Calculated properties

| compound | space group | functional | volume of the unit cell [Å³] | number of formula units Z |
|---|---|---|---|---|
| GaSiO3 | I41/a | r2SCAN | 2517 | 32 |